Compound  Space group  Functional  Result
Pu2Ce3O9  I-4m2, tetragonal  r2SCAN  unit cell volume (28 atoms) 408.2 Å³
Ag3Pt  Pm-3m, cubic  OFR2  volume of the conventional unit cell (Z = 1) 64.94 Å³
ZnPt2La2  P4/mbm, tetragonal  r2SCAN  unit cell volume (10 atoms) 238.2 Å³
Sc4SbS4  I4/m, tetragonal  SCAN  unit cell volume 382.1 Å³; number of formula units Z 2; volume per atom 21.23 Å³
GaNiF6  R-3, rhombohedral  r2SCAN+U  volume of the unit cell (hexagonal axes) 273.1 Å³; number of atoms in the cell 24
V2PtC  P63/mmc  r2SCAN  volume of the unit cell 93.68 Å³; number of atoms in the cell 8
Ga4Zn2Ir2Co3  P-3m1, trigonal  PBEsol  cell volume V 146.6 Å³; number of atoms in the cell 11
ScNiAl  P-62m  optPBE-vdW  conventional cell volume 144.7 Å³; number of atoms in the cell 9; volume per atom 16.08 Å³
WOsKO6  Imma, orthorhombic  r2SCAN+rVV10  volume of the conventional unit cell 528.5 Å³; number of atoms in the cell 36
Ta2GeN  P63/mmc, hexagonal  r2SCAN  unit cell volume (8 atoms) 111.4 Å³
Ag2Ga3Sn  Cmcm  r2SCAN  unit cell volume 462.2 Å³; number of atoms in the cell 24
Zr3HfSe8  C2/m, monoclinic  r2SCAN  cell volume V (24 atoms) 625.5 Å³